DFT results

Pb3Bi2O8 in C2/m, No. 12 / r²SCAN / V/N 17.1 A^3/atom
Ni7Pt in Fm-3m, No. 225 / r²SCAN / V/N 11.3 A^3/atom
KAcW2O8 in C2/m, No. 12 / r²SCAN / V/N 15.1 A^3/atom
Co3Ni2Cu in P4/mmm / r²SCAN / V/N 10.8 A^3/atom